First-principles data

Crystal; Symmetry; Functional; Result
Au2Ba2Pt; No. 63; r2SCAN meta-GGA; "cell volume 592.0 Å³; number of formula units Z 4"
BeHgS4Zn2; No. 121; B3LYP+SOC; cell volume V (Z = 2) 324.9 Å³
ordered Ge0.75Si0.25; No. 115; r2SCAN meta-GGA; cell volume V (4 atoms) 88.17 Å³
brownmillerite Ca2FeMnO5; -; r²SCAN+U+rVV10; conventional cell volume (Z = 4) 438.1 Å³